DFT results

When monoclinic H$_2$K$_2$Se (space group C2/c, monoclinic) is calculated with r²SCAN, the distance to the next valence band is 0.00 eV.

When orthorhombic cesium potassium chloride CsK$_4$Cl$_5$ (space group Immm, orthorhombic) is calculated with r2SCAN+rVV10, the distance to the next valence band is 0.01 eV.